With MACE-MPA-0 (machine-learned potential), we obtain for AgCoO2 [R-3m] a volume of the unit cell (hexagonal axes, Z = 3) of 132.4 Å³.
Calculations on La3P2Se [C2/m] with HSEsol+SOC yield a unit cell volume (12 atoms) of 324.6 Å³.
With PBE+D3(BJ), we obtain for In2Ga2SSe3 [P3m1] a volume of the unit cell of 208.7 Å³ and a number of atoms in the cell of 8.
Calculations on monoclinic Ir2Pd3 [C2/m, No. 12] with OFR2 yield a volume of the conventional unit cell (Z = 2) of 143.9 Å³.
With SevenNet-l3i5 (machine-learned potential), we obtain for trigonal Al3AsP2 [P3m1, No. 156] a unit cell volume (Z = 1) of 129.6 Å³.
Calculations on trigonal Ge13Pb3 [P3m1, No. 156] with PET-OMat-S (machine-learned potential) yield a unit cell volume of 439.0 Å³, a number of atoms in the cell of 16 and a volume per atom of 27.44 Å³.
Calculations on orthorhombic AgAl4CuIr2 [C222, No. 21] with LDA yield a cell volume of 217.7 Å³ and a number of atoms in the cell of 16.
With r²SCAN, we obtain for orthorhombic CaClCs2I3 [Immm, No. 71] a conventional cell volume (Z = 2) of 653.4 Å³.
With MACE-MPA-0 (machine-learned potential), we obtain for tetragonal CrMoTi2 [P4/mmm, No. 123] a unit cell volume (4 atoms) of 60.56 Å³ and a volume per atom of 15.14 Å³.
With r2SCAN+rVV10, we obtain for cubic FeRuSb [F-43m, No. 216] a volume of the unit cell (12 atoms) of 214.7 Å³ and a volume per atom of 17.89 Å³.
With PBEsol, we obtain for monoclinic BaSSe [Cc, No. 9] a cell volume V of 367.1 Å³, a number of atoms in the cell of 12 and a volume per atom of 30.59 Å³.
With PBE, we obtain for rhombohedral S8Sn3Zr [R-3m, No. 166] a cell volume V (hexagonal axes, 36 atoms) of 881.7 Å³.